Calculated properties

Compound  Symmetry  Case  Method  Remark  Result
Sc2CuAgO4  C2/m  at 1.5 GPa  PBEsol  -  V/N 13 A^3/atom
Zr4GaAlC2  P-6m2  -  r2SCAN  -  free-carrier plasma energy without interband screening 3.88 eV; smallest principal Drude plasma energy ħω_p 1.82 eV; lowest volume plasmon energy Ep 16.52 eV; total solar absorptance of an opaque surface 49 %; daylight transmittance of a 10 nm film 31 %; width of the hyperbolic region 0.00 eV
Mg2Co3As  R-3m  -  HSE06  doubtful  formation energy from the elements -0.2 eV atom⁻¹
ordered AlSb0.75As0.25  P-43m  C_{Sb}  r2SCAN+rVV10 with HSE06 band edges  -  E(0/-1) - E_VBM 0.06 eV; E_CBM - E(0/-1) 1.36 eV
Sr3LaAl8  R3m  -  r2SCAN  -  V/N 23 A^3/atom
AuVS2  P63/mmc  -  r2SCAN  -  formation energy from the elements -0.8 eV atom⁻¹
ordered Mg0.5Zn0.5Te  -  (110)-oriented film, approximately 11 Å thick, with S on the outermost Te sites  HSE06  -  theoretical electronic band gap 2.4 eV
hexagonal antiperovskite Ba3SbN  -  Va_{N}  r2SCAN+rVV10 with HSE06 band edges  further charges may be stable  emission FWHM at 300 K for hole capture in charge state +1 0.29 eV